Simulation summary

r2SCAN run on InAg2Mg8 (Imm2) finished: states at the Fermi level = 0.30 per eV per atom
PBEsol run on AlNi2RuC (P4/mmm) (remark: without LO-TO splitting) finished: top optical phonon = 653 cm⁻¹